| formula | space group | experimental value | method | remark | formation enthalpy [eV per atom] |
|---|---|---|---|---|---|
| ZnHfF6 | P42/m | - | r²SCAN | - | -3.48 |
| Ba$_{2}$AsCl | R$\bar{3}$m, No. 166 | - | r2SCAN+rVV10 | - | -2.01 |
| CoBeB | P3212 | - | r²SCAN | - | -0.13 |
| NaMnCrI$_{6}$ | R3, No. 146 | - | r²SCAN | - | -0.79 |
| half-Heusler LiZnAs | - | - | r²SCAN | - | -0.64 |
| Bi$_{3}$O$_{2}$Cl$_{2}$F$_{3}$ | P$\bar{1}$, No. 2 | - | r2SCAN+rVV10 | - | -1.92 |
| LiO$_{2}$ | I4/mmm, No. 139 | - | r2SCAN+rVV10 | - | -0.92 |
| FeF4 | I41md | - | GGA-PBE | - | -1.92 |
| IrAsTe$_{2}$Cl | P2$_{1}$, No. 4 | - | r2SCAN+D4 | - | -0.40 |
| rock-salt SrS | Fm$\bar{3}$m, No. 225 | formation enthalpy = -472.4 kJ/mol (298 K) | GGA-PBEsol | - | -2.19 |
| alpha-BeO | - | formation enthalpy = -610.9 kJ/mol (298 K) | PW91 | doubtful: it includes the strain energy of another functional's geometry | -2.78 |
| Cs$_{3}$Ta(O$_{2}$)$_{4}$ | I$\bar{4}$2m, No. 121 | - | r2SCAN+rVV10 | - | -1.63 |
| Ti$_{3}$Ta$_{2}$Nb$_{3}$C$_{4}$ | P3m1, No. 156 | - | PET-OMAD-S (machine-learned potential) | - | -0.65 |
| KAsF$_{6}$ | R3m, No. 160 | - | r2SCAN+rVV10 | - | -2.65 |
| LiTaWO$_{6}$ | R3, No. 146 | - | r²SCAN | - | -2.66 |
| InSnSeBr | P4/nmm, No. 129 | - | optB86b-vdW | - | -0.53 |
| V2SnSb3 | Cmcm | - | r²SCAN | - | -0.11 |
| Ac$_{2}$MgGeO$_{6}$ | Fm$\bar{3}$m, No. 225 | - | r²SCAN | - | -3.12 |
| YAg2Ge2 | I4/mmm | - | r²SCAN | - | -0.39 |
| Au$_{4}$TlPbSb$_{2}$ | Pm, No. 6 | - | r²SCAN | - | -0.07 |
| CSi$_{7}$ | P3m1, No. 156 | - | rev-vdW-DF2 | doubtful: it includes the strain energy of another functional's geometry | 0.23 |
| Ru$_{2}$IrNi | P3m1, No. 156 | - | GGA-PBE | - | 0.02 |
| Li$_{3}$TlO$_{2}$ | P2$_{1}$/m, No. 11 | - | r2SCANh | - | -1.64 |
| Na$_{2}$CdH$_{4}$ | Fd$\bar{3}$m, No. 227 | - | r²SCAN | - | -0.12 |